## strontium oxide (SrO) [P63/mmc, hexagonal]
vdW-DF-cx results
unit-cell volume (Z = 2): 80.17 Å³
volume per atom: 20.04 Å³

## Mg2IrGe2 (magnesium iridium germanide) [C2/m, monoclinic]
r2SCAN results
unit cell volume (Z = 4): 358.4 Å³
volume per atom: 17.92 Å³

## Ti [Fm-3m]
r2SCAN results
cell volume (4 atoms): 69.37 Å³

## Rb2Hg3S4 (rubidium mercury sulfide) [Ibam, orthorhombic]
r²SCAN+rVV10 results
unit cell volume (Z = 4): 981.0 Å³